DFT results

InPS$_{4}$ [I$\bar{4}$] by r²SCAN -> In-site V$_{zz}$ 6.24 ×10²¹ V/m², electric field gradient asymmetry η at the indium nucleus 0.00, abs(C$_{Q}$) for In 117 MHz, max. NQR freq. (In) 19.4 MHz, P-site V$_{zz}$ 0.30 ×10²¹ V/m², electric field gradient asymmetry η at the phosphorus nucleus 0.00
Pd$_{5}$SbSe$_{2}$ [I4/mmm] by r2SCAN+rVV10 -> Sb-site V$_{zz}$ 1.90 ×10²¹ V/m², electric field gradient asymmetry η at the antimony nucleus 0.00, abs(C$_{Q}$) for Sb 25.0 MHz, max. NQR freq. (Sb) 7.49 MHz, Se-site V$_{zz}$ 2.60 ×10²¹ V/m², electric field gradient asymmetry η at the selenium nucleus 0.00
CuCoP [P4/nmm] by r²SCAN -> Co-site V$_{zz}$ -0.81 ×10²¹ V/m², electric field gradient asymmetry η at the cobalt nucleus 0.00, abs(C$_{Q}$) for Co 8.27 MHz, max. NQR freq. (Co) 1.77 MHz, Cu-site V$_{zz}$ -3.04 ×10²¹ V/m², electric field gradient asymmetry η at the copper nucleus 0.00
ThTc2 [P63/mmc] by r²SCAN -> Th-site V$_{zz}$ -28.2 ×10²¹ V/m², electric field gradient asymmetry η at the thorium nucleus 0.00, abs(C$_{Q}$) for Th 2118 MHz, max. NQR freq. (Th) 636 MHz